Simulation summary

Formula, Space group, Theory, Result
ordered AlP0.4Sb0.6, No. 5, vdW-DF-C09, cell volume V (20 atoms) 517.1 Å³; volume per atom 25.86 Å³
Eu2BiSb2, No. 71, MACE-MPA-0 (machine-learned potential), cell volume V 320.4 Å³; number of atoms in the cell 10; volume per atom 32.04 Å³
Cr2Tl, I4/mmm, PET-OMat-S (machine-learned potential), cell volume V (6 atoms) 100.4 Å³
Zr2SiAsSe2, No. 11, DFT (r2SCAN), cell volume V 230.2 Å³; number of atoms in the cell 12
NiWP2, No. 194, r2SCAN+rVV10, cell volume V 106.6 Å³; number of formula units Z 2
B7As2Sb5, R3m, DFT (r2SCAN), cell volume V (hexagonal axes) 707.6 Å³; number of formula units Z 3
BaSnS2, No. 14, HSE06+D3, cell volume V (16 atoms) 428.2 Å³
Y2O3 (yttria), No. 160, optB88-vdW, cell volume V (hexagonal axes) 228.9 Å³; number of formula units Z 3
FrAcSeBr2, No. 62, r2SCAN+rVV10, cell volume V 752.2 Å³; number of formula units Z 4
CuMg9O10, No. 12, DFT (r2SCAN), cell volume V 372.4 Å³; number of formula units Z 2
InGaTe2H2, No. 25, DFT (PBEsol), cell volume V 113.4 Å³; number of formula units Z 1
Ta7Co4B7Te2, No. 8, r2SCAN+rVV10, cell volume V (40 atoms) 525.2 Å³; volume per atom 13.13 Å³
Sr2CuO2I2, I4/mmm, r2SCAN+U+rVV10, cell volume V (14 atoms) 320.9 Å³; volume per atom 22.92 Å³
MgHgBeS3, Imm2, r2SCAN+rVV10, cell volume V (12 atoms) 245.1 Å³
TaRu5Al4, No. 123, revTPSS, cell volume V 137.8 Å³; number of formula units Z 1
Hf3PdCoPtAl3, No. 174, DFT (r2SCAN), cell volume V (Z = 1) 149.2 Å³
Mg2SiO4 (magnesium orthosilicate), No. 164, PET-OMat-S+D3(BJ) (machine-learned potential), cell volume V 146.6 Å³; number of formula units Z 2
K2C6(CN), No. 156, DFT (r2SCAN), cell volume V 152.1 Å³; number of atoms in the cell 10
IrGe, No. 62, "PET-OMat (a learned potential that was trained on PBE), at its own relaxed structure and not DFT's", cell volume V 128.1 Å³; number of atoms in the cell 8; volume per atom 16.01 Å³
Ag2Ga2SeSTe2, No. 5, MACE-MPA-0 (machine-learned potential), cell volume V 443.2 Å³; number of formula units Z 2
PbMn4O9, C2/m, r2SCAN+U+rVV10, cell volume V 739.2 Å³; number of formula units Z 4
PbBiFeTiO6, No. 146, r2SCAN+U, cell volume V (hexagonal axes) 375.9 Å³; number of formula units Z 3
Zr4CoAg, No. 123, SevenNet-l3i5 (machine-learned potential), cell volume V (6 atoms) 118.6 Å³
CsCaVF6, No. 74, PBE+U, cell volume V 679.0 Å³; number of formula units Z 4; volume per atom 18.86 Å³